Compound & Symmetry & Method & Remark & Net moment [μB/formula unit] \\
\hline
VGe2I6 & C2/m & LC-ωPBE & - & 3.00 \\
MgGa2SiAs4 & I-42m & HSEsol & - & 0.00 \\
Ti2ON & I41/amd & r²SCAN & - & 0.00 \\
KCu2S2 & Pnma & r²SCAN+rVV10 & - & 0.00 \\
cesium palladium bromide (Cs2PdBr4) & P4/mmm & r²SCAN+rVV10 & - & 0.00 \\
Mg4Pd3Bi intermetallic & R-3m & r²SCAN & - & 0.00 \\
rubidium chromium sulfide (Rb5Cr2S6) & C2/c & r²SCAN+rVV10 & - & 5.00 \\
copper zirconium oxide (Cu2ZrO3) & I4/mmm & r²SCAN & - & 0.00 \\
potassium sodium gold oxide (KNaAu2O4) & Pmmm & r²SCAN+rVV10 & - & 0.00 \\
sodium cerium magnesium chloride (NaCeMgCl6) & P-31c & r²SCAN+U & - & 1.00 \\
beta-GaS & P63/mmc & r²SCAN+rVV10 & - & 0.00 \\
La3Rh2Pt & R-3c & r²SCAN & - & 0.00 \\
Be2(BO3)Cl & R-3c & r²SCAN & - & 0.00 \\
vanadium telluride (VTe2) & P-3m1 & LDA (VWN) & other calculations of this phase find no net moment & 1.05 \\
sodium lithium molybdenum fluoride (NaLi2MoF6) & R3 & r²SCAN+U & the magnetic order is undecided & 3.0 \\
copper tantalum oxide (Cu2TaO3) & Cmcm & r²SCAN & - & 0.00 \\
sodium thallium fluoride (NaTlF4) & P63mc & r²SCAN & - & 0.00 \\
ThNiCu intermetallic & P6/mmm & r²SCAN & - & 0.00 \\
manganese zinc indium nitride (Mn4ZnInN2) & P-6m2 & r²SCAN & - & 0.00 \\
GdSiO & R-3m & GGA-PBEsol & other calculations of this phase find no net moment & 7.00 \\
HfNF & Fddd & r²SCAN & - & 0.00 \\
Cu2CoSiSe4 & I-42m & SCAN+rVV10 & - & 0.00 \\
CoNiAl4O8 & F-43m & GGA-PBEsol & not the ground state & 5.00 \\
RbInS2 & I-42d & r²SCAN+rVV10 & - & 0.00 \\
NaCrTeS4 & P2/m & GGA-PBEsol & another spin order may be lower & 3.00 \\
In3B4 & C2/m & r²SCAN & - & 0.00 \\
MoOsC & P63mc & r²SCAN & - & 0.00 \\
MgB2C2 & Pnnm & r²SCAN+rVV10 & - & 0.00 \\
Li2BiSbO6 & C2 & r²SCAN & - & 0.00 \\
HeLiBr & P63mc & r²SCAN+D4 & - & 0.00 \\
KAg2SbS4 & I-42m & HSE & - & 0.00 \\
cesium cadmium chloride (CsCdCl3) & P63/mmc & r²SCAN+rVV10 & - & 0.00 \\